Computed values

Task: estimate the r²SCAN result for IrRuMnSi [F-43m, No. 216].
Answer: ε$_2$ at 0.5 eV excluding the intraband (Drude) term 40, ε$_2$ at 0.75 eV excluding the intraband (Drude) term 20, ε$_2$ at 1 eV excluding the intraband (Drude) term 16, ε$_2$ at 1.25 eV excluding the intraband (Drude) term 17, ε$_2$ at 1.5 eV excluding the intraband (Drude) term 21 and ε$_2$ at 2 eV excluding the intraband (Drude) term 24

Task: estimate the r²SCAN result for ZnSiAsP [I212121] (at 600 K).
Answer: intragrain lattice thermal conductivity along a for a grain size of 100 nm 4.3 W m⁻¹ K⁻¹, lattice thermal conductivity along the b axis within a single 100 nm grain 4.3 W m⁻¹ K⁻¹ and κ$_L$ along c in a single 100 nm grain 3.6 W m⁻¹ K⁻¹